When Ga2La3Sn3 (Cmcm, #63) is calculated with DFT (r2SCAN), the states at Fermi level with spin-orbit coupling is 0.32 per eV per atom. We ran hybrid DFT (HSE06) on Ti(i) migration in diamond-cubic silicon (charge state +1, unpaired electrons: 3) and found that its migration barrier (in all three dimensions) is 1.93 eV. We ran r2SCAN+rVV10 on C14H20N2NaO2P (Cc, #9) and found that its bulk over shear modulus is 2.47, its longitudinal sound speed is 3.48 km/s, its transverse sound speed is 1.78 km/s, its mean sound speed is 2.00 km/s, its Debye temperature is 281 K and its minimum lattice thermal conductivity is 0.88 W/(m K). When B2 LuZn is calculated with DFT (r2SCAN), the shear modulus is 45 GPa and the Young's modulus is 113 GPa. We ran MACE-MPA-0 (machine-learned potential) on Al4AsInP4 (R3m, #160) (-1% uniaxial strain along [1-100]) and found that its energy relative to the unstrained cell is 0.756 meV/atom and its uniaxial stress, positive in tension is -1.079 GPa. We ran DFT (r2SCAN) on HfTiGe (I4/mmm) and found that its quadrupole coupling size (Ti) is 10.5 MHz, its highest NQR line (Ti) is 2.22 MHz, its field gradient Vzz (Ge) is -0.21 ×10²¹ V/m², its field gradient's asymmetry (Ge) is 0.00, its quadrupole coupling size (Ge) is 0.997 MHz and its highest NQR line (Ge) is 0.166 MHz. We ran DFT (r2SCAN) on CaO4Y2 (Fd-3m, #227) and found that its magnetic moment is 0.00 μB per atom. When electrons in Bi2In2Se5 (P-3m1, #164) is calculated with HSE06+SOC, the highest power factor over relaxation time (600 K) is 6.4 ×10¹⁰ W/(m K² s) and the highest power factor over relaxation time (900 K) is 6.0 ×10¹⁰ W/(m K² s).